First-principles data

Mn2Fe3AlB4 (space group Pmmm) by r²SCAN => unit cell volume 90.10 Å³, number of formula units Z 1